First-principles data

Calculations on the IrO2(110)/1L-HfSe2 contact with r2SCAN+rVV10 yield a work of adhesion W_adh for rigid separation of 0.407 J/m2, an interlayer distance of 2.25 Å, a work function Φ of the contact of 6.02 eV and an E_vac(with sheet) − E_vac(without sheet) of -0.412 eV.
Calculations on HfRuIrAl (F-43m) with r2SCAN meta-GGA yield a mean vibrational frequency of 194 cm⁻¹, a Debye temperature θ_D from the average phonon frequency of 371 K, a width of the largest phonon bandgap of 62 cm⁻¹, a zero-point energy (ZPE) of 36.0 meV per atom and a c_V(298 K) of 0.185 J g⁻¹ K⁻¹.
Calculations on the Ni(001)–brookite-type TiO2(110) interface with r2SCAN+rVV10 yield an interfacial distance of 1.49 Å.
Calculations on titanium arsenide (P63/mmc) with LAK yield an average volume per atom of 17.7 Å³/atom.
Calculations on Sc2TeSe2 (Immm) with PBEsol, with HSE06's band energies yield a τ_m (holes) of 44 fs, a hole mobility along the highest-mobility axis (full matrix elements) of 440 cm²/(V s), a thermopower magnitude at a hole density of 10¹⁸ cm⁻³ from the same model of 280 μV K⁻¹, a density of states effective mass m*_d of holes from HSE06 bands of 0.26 m_e, a μ(m*_DOS/m_0)^(3/2) for electrons of 110 cm²/(V s) and a product of the hole mobility and the 3/2 power of the relative DOS effective mass of 40 cm²/(V s).
Calculations on strontium pyroborate (P21/c) with r2SCAN meta-GGA yield a clamped-ion dielectric permittivity ε(∞) of 2.73, an ionic dielectric constant of 4.61, a refractive index (RI) of 1.65, a birefringence δ of 0.091, a below-bandgap Fresnel reflectance of 0.061 and a clamped-ion polarisability of 10.7 Å³ per formula unit.
With r2SCAN meta-GGA, we obtain for AuLa (Pm-3m) a bulk modulus K of 72 GPa.
With r2SCAN meta-GGA, we obtain for CsRb3Br8 (Cm) (remark: without LO-TO splitting) an ω_max(Γ) of 210 cm⁻¹.
With r2SCAN and HSE06, we obtain for Cu2VO7P (Cm) a wavenumber of the highest-lying longitudinal polar phonon of 1170 cm⁻¹.
Calculations on Pt4Mg2Si3 (Cmce) with r2SCAN meta-GGA yield a second-order elastic constant C44 of 64.4 GPa, a second-order elastic constant C55 of 73.2 GPa and a second-order elastic constant C66 of 18.7 GPa.
Calculations on the neutral V_O defect (2-fold site) in Pb2K2Ge2O7 (P-3) (26-atom cell, chemical potentials of the pure elements) with WC (remark: doubtful: it includes the strain energy of another functional's geometry) yield an energy of formation of 3.25 eV.
Calculations on Sc6RhIn2 (P-62m) with r2SCAN meta-GGA yield a bulk modulus K of 74 GPa.